Computed values

Formula  Space group  Method  Maximum phonon frequency ω_max at Γ (HSE06, no NAC) [cm^-1]  IR intensity of the strongest mode (HSE06) [km/mol per formula unit]  Volume-normalized sum of all IR mode intensities calculated with HSE06 [km/mol per Å³]  HSE06-calculated ratio of the strongest infrared line's strength to the summed strength of all lines [%]  Position of the strongest IR peak (HSE06) [cm^-1]
rhombohedral Gd3InO6  R-3, rhombohedral  HSE06 hybrid DFT  599  2526  50.90  33  322